DFT results

hybrid DFT (HSE06) predicts that IrCo$_{2}$Al$_{4}$ (space group Cmmm) has a unit cell volume of 186.6 Å³ and a number of atoms in the cell of 14. DFT (PBEsol) predicts that Pt$_{3}$Mg$_{3}$SnSb (space group Pmm2) has a unit cell volume of 143.7 Å³ and a number of formula units Z of 1.